{"formula": "BiCuP2Se6", "sg": "R-3", "xc": "r²SCAN+rVV10", "elastic constant (C15) [GPa]": -6.1}
{"formula": "Cu2 Si3 Y2", "sg": "Cmcm", "xc": "r²SCAN", "elastic constant (C44) [GPa]": 72.0, "elastic constant (C55) [GPa]": 96.0, "elastic constant (C66) [GPa]": 78.9}
{"formula": "kosmochlor (NaCrSi2O6)", "xc": "r²SCAN+U", "elastic constant (C46) [GPa]": -0.3}
{"formula": "F2 Ni1 O4", "sg": "Pca21", "xc": "r²SCAN+rVV10 and HSE06", "elastic constant (C44) [GPa]": 4.7, "elastic constant (C55) [GPa]": 9.6, "elastic constant (C66) [GPa]": 5.7}
{"formula": "Cu1 Ni2 Sc6", "sg": "Immm", "xc": "r²SCAN", "elastic constant (C44) [GPa]": 20.5, "elastic constant (C55) [GPa]": 34.7, "elastic constant (C66) [GPa]": 25.9}
{"formula": "Cu3 O7 Sr2 Y1", "sg": "Pmmm", "xc": "r²SCAN", "elastic constant (C44) [GPa]": 56.1, "elastic constant (C55) [GPa]": 31.4, "elastic constant (C66) [GPa]": 88.7}
{"formula": "Ge3 V2 Zr3", "sg": "P63/mcm", "xc": "r²SCAN", "elastic constant (C11) [GPa]": 267, "elastic constant (C12) [GPa]": 126, "elastic constant (C13) [GPa]": 25.4, "elastic constant (C33) [GPa]": 290, "elastic constant (C44) [GPa]": 70.7}
{"formula": "zirconia (ZrO2)", "sg": "Pnma", "xc": "r²SCAN", "elastic constant (C11) [GPa]": 315, "elastic constant (C12) [GPa]": 55.0, "elastic constant (C13) [GPa]": 101, "elastic constant (C22) [GPa]": 293, "elastic constant (C23) [GPa]": 135, "elastic constant (C33) [GPa]": 245}
{"formula": "C17H21N", "sg": "P-1", "xc": "r²SCAN+rVV10", "elastic constant (C45) [GPa]": -1.8, "elastic constant (C46) [GPa]": -0.2, "elastic constant (C56) [GPa]": 0.9}
{"formula": "In(SeO3)F", "sg": "P-1", "xc": "r²SCAN", "elastic constant (C44) [GPa]": 27.7, "elastic constant (C55) [GPa]": 22.5, "elastic constant (C66) [GPa]": 21.0, "elastic constant (C14) [GPa]": 4.1, "elastic constant (C15) [GPa]": -2.3, "elastic constant (C16) [GPa]": 4.7}
{"formula": "Ca1 Pb1", "sg": "P4/mmm", "xc": "r²SCAN", "elastic constant (C11) [GPa]": 73.5, "elastic constant (C12) [GPa]": 17.9, "elastic constant (C13) [GPa]": 20.9, "elastic constant (C33) [GPa]": 87.8, "elastic constant (C44) [GPa]": 19.2, "elastic constant (C66) [GPa]": 17.4}
{"formula": "P2 S6 Sb1 Tl1", "sg": "P21", "xc": "r²SCAN+rVV10", "elastic constant (C46) [GPa]": 3.1}
{"formula": "Ga3 Sn4", "sg": "C2/m", "xc": "r²SCAN", "elastic constant (C46) [GPa]": 20.1}
{"formula": "Ge1 Pd3 Y4", "sg": "Pmm2", "xc": "r²SCAN", "elastic constant (C11) [GPa]": 114, "elastic constant (C12) [GPa]": 77.1, "elastic constant (C13) [GPa]": 61.9, "elastic constant (C22) [GPa]": 118, "elastic constant (C23) [GPa]": 78.9, "elastic constant (C33) [GPa]": 125}
{"formula": "Cu2 O10 P2 U1", "sg": "C2/m", "xc": "r²SCAN", "elastic constant (C44) [GPa]": 33.3, "elastic constant (C55) [GPa]": 32.5, "elastic constant (C66) [GPa]": 44.9, "elastic constant (C15) [GPa]": -15.7, "elastic constant (C25) [GPa]": -33.4, "elastic constant (C35) [GPa]": -40.0}
{"formula": "Fe1 Ge1 P6", "sg": "C2/m", "xc": "r²SCAN", "elastic constant (C44) [GPa]": 68.0, "elastic constant (C55) [GPa]": 103, "elastic constant (C66) [GPa]": 90.9, "elastic constant (C15) [GPa]": 10.0, "elastic constant (C25) [GPa]": 1.1, "elastic constant (C35) [GPa]": -12.3}
{"formula": "HfZr4N", "sg": "C2/c", "xc": "r²SCAN", "elastic constant (C11) [GPa]": 202, "elastic constant (C12) [GPa]": 83.7, "elastic constant (C13) [GPa]": 65.5, "elastic constant (C22) [GPa]": 199, "elastic constant (C23) [GPa]": 96.6, "elastic constant (C33) [GPa]": 198}
{"formula": "Ga2 Ge5 La4", "sg": "P2/m", "xc": "r²SCAN", "elastic constant (C11) [GPa]": 130, "elastic constant (C12) [GPa]": 51.8, "elastic constant (C13) [GPa]": 32.3, "elastic constant (C22) [GPa]": 131, "elastic constant (C23) [GPa]": 45.8, "elastic constant (C33) [GPa]": 130}
{"formula": "Cu4 K1 Se3", "sg": "P4/mmm", "xc": "r²SCAN", "elastic constant (C11) [GPa]": 79.9, "elastic constant (C12) [GPa]": 18.5, "elastic constant (C13) [GPa]": 38.5, "elastic constant (C33) [GPa]": 59.7, "elastic constant (C44) [GPa]": 17.0, "elastic constant (C66) [GPa]": 11.8}
{"formula": "TbMn2Ge2", "sg": "I4/mmm", "xc": "r²SCAN", "elastic constant (C11) [GPa]": 156, "elastic constant (C12) [GPa]": 49.8, "elastic constant (C13) [GPa]": 51.1, "elastic constant (C33) [GPa]": 157, "elastic constant (C44) [GPa]": 52.1, "elastic constant (C66) [GPa]": 52.0}
{"formula": "rubidium hydrogen sulfate (RbHSO4)", "sg": "P21/c", "xc": "r²SCAN", "elastic constant (C46) [GPa]": -0.7}
{"formula": "In2 La3 Zn3", "sg": "Cmcm", "xc": "r²SCAN", "elastic constant (C11) [GPa]": 91.8, "elastic constant (C12) [GPa]": 42.0, "elastic constant (C13) [GPa]": 30.8, "elastic constant (C22) [GPa]": 92.9, "elastic constant (C23) [GPa]": 28.7, "elastic constant (C33) [GPa]": 88.7}
{"formula": "LaCu4Ga", "sg": "Cmmm", "xc": "r²SCAN", "elastic constant (C44) [GPa]": 42.2, "elastic constant (C55) [GPa]": 60.1, "elastic constant (C66) [GPa]": 33.7}
{"formula": "Pd3 Si3 Zr1", "sg": "Cmcm", "xc": "r²SCAN", "elastic constant (C11) [GPa]": 270, "elastic constant (C12) [GPa]": 142, "elastic constant (C13) [GPa]": 143, "elastic constant (C22) [GPa]": 252, "elastic constant (C23) [GPa]": 107, "elastic constant (C33) [GPa]": 186}